When Cs₃SbSe₄ [#11] is calculated with r2SCAN+rVV10, the unit cell volume is 657.6 Å³, the number of formula units Z is 2 and the volume per atom is 41.10 Å³. We ran r²SCAN on Bi2TiO5 [Cmc21] and found that its unit cell volume is 496.0 Å³ and its number of atoms in the cell is 32. When B4PNSb2 [Pmm2] is calculated with GGA-PBEsol, the unit cell volume is 103.6 Å³ and the number of atoms in the cell is 8. We ran r²SCAN on YSnF7 [P21] and found that its volume of the conventional unit cell is 268.6 Å³, its number of formula units Z is 2 and its volume per atom is 14.92 Å³. When AsI₃ [#148] is calculated with rev-vdW-DF2, the volume of the conventional unit cell (hexagonal axes) is 885.4 Å³ and the number of atoms in the cell is 24. When AgCrS₂ [#160] is calculated with r²SCAN, the volume of the unit cell (hexagonal axes) is 219.8 Å³ and the number of formula units Z is 3. We ran GGA-PBEsol on fluorite-type SnO₂ and found that its unit cell volume (12 atoms) is 131.8 Å³ and its volume per atom is 10.99 Å³. We ran MACE-MPA-0 (machine-learned potential) on Pb₂TiSnO₆ [#25] and found that its volume of the unit cell (Z = 1) is 137.3 Å³. We ran LDA on CsHI₂ [#140] and found that its volume of the conventional unit cell is 600.7 Å³ and its number of formula units Z is 4. When BaPt₂In [#166] is calculated with SevenNet-0 (machine-learned potential), the unit-cell volume (hexagonal axes) is 313.0 Å³ and the number of atoms in the cell is 12. We ran r²SCAN on IrSi₃P₂ [#1] and found that its unit cell volume (12 atoms) is 200.3 Å³. We ran GGA-PBEsol on Hf3NbC2N2 [R3m] and found that its unit-cell volume (hexagonal axes, 24 atoms) is 277.6 Å³. When Fr₂ThF₇ [#15] is calculated with r²SCAN, the unit cell volume is 805.6 Å³ and the number of formula units Z is 4. When Ta₂AlB₆ [#191] is calculated with r²SCAN, the unit-cell volume is 79.83 Å³ and the number of atoms in the cell is 9. We ran GGA-PBEsol on Ti3Al7 [C2/m] and found that its conventional cell volume is 620.8 Å³ and its number of atoms in the cell is 40. When BaCuTeF [#129] is calculated with WC, the volume of the unit cell (Z = 2) is 177.5 Å³. We ran r2SCAN+rVV10 on BaFe₂Se₃ [#6] and found that its unit cell volume (12 atoms) is 296.4 Å³. When NiAl3 [Cmcm] is calculated with mBEEF (remark: doubtful: it relaxed to a cell whose proportions differ from the given one's by over 8%), the volume of the conventional unit cell is 227.6 Å³, the number of atoms in the cell is 16 and the volume per atom is 14.23 Å³. We ran MACE-MPA-0 (machine-learned potential) on HfCo₃Si₄ [#6] and found that its cell volume is 199.1 Å³ and its number of formula units Z is 2. When Rb₂KMoCl₆ [#225] is calculated with HSE, the unit cell volume is 1260 Å³ and the number of atoms in the cell is 40. When AgTaWMo [#35] is calculated with r²SCAN, the unit cell volume (Z = 2) is 132.7 Å³ and the volume per atom is 16.58 Å³. We ran r²SCAN on In₂W₃O₁₂ [#198] and found that its unit cell volume is 1353 Å³, its number of formula units Z is 4 and its volume per atom is 19.90 Å³. When Ni₂ZrAl [#225] is calculated with HSE06+D3, the cell volume is 215.4 Å³, the number of atoms in the cell is 16 and the volume per atom is 13.46 Å³. We ran HSE06+D3(BJ) on C₆H₁₈B₃Cl₆N₃Pb₃ [#161] and found that its cell volume V (hexagonal axes) is 3245 Å³ and its number of atoms in the cell is 234.